Compound; Symmetry; Theory; Result
A15 Ta3Au; Pm-3n; LAK; density of states within about 0.2 eV of the Fermi level 1.236 states/eV per atom
BaZnGa2In; I-4m2; BLYP; density of states within about 0.2 eV of the Fermi level 0.338 states/eV per atom
Ag5Cd2; P-1; PBEsol; density of states within about 0.2 eV of the Fermi level 0.290 states/eV per atom
MnTiVS4; Cm; LDA; "density of states within about 0.2 eV of the Fermi level 0.591 states/eV per atom; spin polarisation near the Fermi level -6.99 %; largest spin moment on one atom 1.304 μB"